First-principles data

InxAl1−xP (x = 0.0625)/GaAs1−xPx (x = 0.3125) heterostructure, strained to Al0.5625Ga0.4375P (001)
functional: HSE06 + SOC
conduction band lineup (GaAs0.6875P0.3125 measured from In0.0625Al0.9375P): 0.563 eV
valence band lineup (In0.0625Al0.9375P measured from GaAs0.6875P0.3125): -1.03 eV
calculated energy gap of In0.0625Al0.9375P: 2.18 eV
calculated energy gap of GaAs0.6875P0.3125: 1.71 eV

Si1−xGex (x = 0.4375)/Si1−xGex (x = 0.84375) heterostructure, strained to Ge (001)
functional: HSE06 + SOC
conduction band lineup (Si0.15625Ge0.84375 measured from Si0.5625Ge0.4375): 0.424 eV
valence band lineup (Si0.5625Ge0.4375 measured from Si0.15625Ge0.84375): -0.220 eV
calculated energy gap of Si0.5625Ge0.4375: 0.640 eV
calculated energy gap of Si0.15625Ge0.84375: 0.844 eV

In0.1875Al0.375Ga0.4375As/In0.875Ga0.125As0.9375P0.0625 on InP(001)
functional: HSE06 + SOC
conduction band lineup (In0.875Ga0.125As0.9375P0.0625 measured from In0.1875Al0.375Ga0.4375As): -0.591 eV
valence band lineup (In0.1875Al0.375Ga0.4375As measured from In0.875Ga0.125As0.9375P0.0625): -0.194 eV
calculated energy gap of In0.1875Al0.375Ga0.4375As: 1.210 eV
calculated energy gap of In0.875Ga0.125As0.9375P0.0625: 0.426 eV

HgxZn1−xSe (x = 0.5)/Cd0.125Mg0.875S0.5Se0.5 heterostructure, strained to InP (110)
functional: HSE06 + SOC
conduction band lineup (Cd0.125Mg0.875S0.5Se0.5 measured from Hg0.5Zn0.5Se): 1.367 eV
valence band lineup (Hg0.5Zn0.5Se measured from Cd0.125Mg0.875S0.5Se0.5): 1.134 eV
calculated energy gap of Hg0.5Zn0.5Se: 0.850 eV
calculated energy gap of Cd0.125Mg0.875S0.5Se0.5: 3.350 eV

CaZr0.75Ti0.25O3/LaGaO3 on GdScO3(001)
functional: a dielectric-dependent hybrid + SOC
remark: this method failed a lab check: barrier for electrons
conduction band lineup (LaGaO3 measured from CaZr0.75Ti0.25O3): 0.801 eV

In0.5625Ga0.4375As0.3125P0.6875/In0.1875Ga0.8125As0.3125P0.6875 on In0.5625Ga0.4375As0.3125P0.6875(001)
functional: HSE06 + SOC
conduction band lineup (In0.1875Ga0.8125As0.3125P0.6875 measured from In0.5625Ga0.4375As0.3125P0.6875): 0.224 eV
valence band lineup (In0.5625Ga0.4375As0.3125P0.6875 measured from In0.1875Ga0.8125As0.3125P0.6875): -0.146 eV
calculated energy gap of In0.5625Ga0.4375As0.3125P0.6875: 1.39 eV
calculated energy gap of In0.1875Ga0.8125As0.3125P0.6875: 1.47 eV

In0.5625Al0.4375As/AlAs0.375Sb0.625 on AlAs0.375Sb0.625(110)
functional: HSE06 + SOC
conduction band lineup (AlAs0.375Sb0.625 measured from In0.5625Al0.4375As): 0.634 eV
valence band lineup (In0.5625Al0.4375As measured from AlAs0.375Sb0.625): -0.234 eV
calculated energy gap of In0.5625Al0.4375As: 1.095 eV
calculated energy gap of AlAs0.375Sb0.625: 1.495 eV

Al0.75Ga0.25As0.375Sb0.625/Al0.375Ga0.625As0.375Sb0.625 heterostructure, strained to InP (001)
functional: HSE06 + SOC
conduction band lineup (Al0.375Ga0.625As0.375Sb0.625 measured from Al0.75Ga0.25As0.375Sb0.625): -0.079 eV
valence band lineup (Al0.75Ga0.25As0.375Sb0.625 measured from Al0.375Ga0.625As0.375Sb0.625): -0.167 eV
calculated energy gap of Al0.75Ga0.25As0.375Sb0.625: 1.409 eV
calculated energy gap of Al0.375Ga0.625As0.375Sb0.625: 1.163 eV